We ran DFT (LDA) on TaPd [P4/nmm] and found that its volume of the conventional unit cell is 62.74 Å³ and its number of formula units Z is 2.
When Al2AsP [P-4m2] is calculated with RPBE, the volume of the conventional unit cell is 90.34 Å³, the number of formula units Z is 1 and the volume per atom is 22.59 Å³.
When Ba3Sr3Ir3Al2Ga [Cm] is calculated with DFT-PBEsol, the volume of the conventional unit cell is 804.9 Å³ and the number of atoms in the cell is 24.
When LaErCu2Si2 [P-3m1] is calculated with DFT (r2SCAN), the volume of the conventional unit cell (6 atoms) is 117.9 Å³.
When LiSrAs [Pnma] is calculated with DFT (r2SCAN), the volume of the conventional unit cell is 278.5 Å³, the number of atoms in the cell is 12 and the volume per atom is 23.21 Å³.
When β-NaFeO2-type MgSiN2 is calculated with DFT (r2SCAN), the volume of the conventional unit cell is 169.3 Å³ and the number of formula units Z is 4.
When CsTl3Sn [Cmcm] is calculated with DFT (r2SCAN), the volume of the conventional unit cell is 726.0 Å³, the number of atoms in the cell is 20 and the volume per atom is 36.30 Å³.
We ran DFT-PBEsol on Ag2Au [Immm] and found that its volume of the conventional unit cell (6 atoms) is 100.3 Å³.